Computed values

Calculations on CaMnSnBr6 (space group P-31c) with r2SCAN+U+rVV10 yield a formation enthalpy of -1.43 eV atom⁻¹. Calculations on Cu3B7O13Br (space group F-43c) with r2SCAN yield a density of 4.31 g/cm^3, an energy above the convex hull of competing phases of -3 meV atom⁻¹ and a cohesive energy Ec of 5.97 eV atom⁻¹. With r2SCAN with HSE06 band edges, we obtain for a Dy dopant on an Y site in Y4Hf3O12 (space group P-1) (2i, frac. coords. 0.19 0.39 0.68, growth conditions minimizing the defect's E_form) (remark: further charges may be stable) a defect formation energy with EF halfway between the VBM and CBM of 0.12 eV. Calculations on CdAsP (space group I212121) with r2SCAN+SOC (remark: The undoped crystal's own electrons and holes change the coefficient by 10 μV/K or more up to 10¹⁸ per cm³ at 900 K, and the second set's often at heavier doping and lower temperature too. Those values hang on the gap, and on giving electrons and holes the same relaxation time. r2SCAN usually makes a gap too narrow. HSE06 gives these bands a gap of 1.16 eV) yield an undoped a-axis Seebeck coefficient at 600 K of -402 uV/K, an undoped a-axis Seebeck coefficient at 900 K of -286 uV/K, an undoped b-axis Seebeck coefficient at 600 K of -5 uV/K, an undoped b-axis Seebeck coefficient at 900 K of -71 uV/K, a Seebeck tensor component Scc at 600 K without doping of -173 uV/K and a Seebeck tensor component Scc at 900 K without doping of -143 uV/K. Calculations on NaTbS2 (space group R-3m) (absolute temperature 300 K) with r2SCAN yield an a-axis lattice thermal conductivity of 5.1 W/(m K), a κph ∥ b of 5.1 W/(m K) and a κph ∥ c of 2.2 W/(m K). With r2SCAN+rVV10, we obtain for C12H17NO7 (space group C2) a mean Bader charge on carbon atoms of 0.67 e, a mean Bader charge on hydrogen atoms of 0.08 e, a mean Bader charge on oxygen atoms of -1.16 e and a mean Bader charge on nitrogen atoms of -1.29 e. With PBEsol, we obtain for CoNi3Al8 (space group Pm-3m) a mean atomic volume of 14.8 A^3/atom. Calculations on a dilute Sr impurity in Ba2Ir3O9 (space group I23) with r2SCAN (remark: it replaces Ba; with a chemical potential of -5.24 eV for the replaced atom) yield a ΔH_sol (elemental solute reference) of -5.10 eV.